Task: estimate the r²SCAN result for the gallium nitride/a-La0.9Ca0.1O1.45 interface (remark: a learned potential made the glass).
Answer: density of the dielectric 5.599 g/cm³ and electronic contribution to the insulator's dielectric constant 4.005